DFT results

SevenNet-l3i5 (machine-learned potential) gives ZnKCl<sub>3</sub> in Pm-3m a volume of the unit cell of 122.8 Å³ and a number of formula units Z of 1.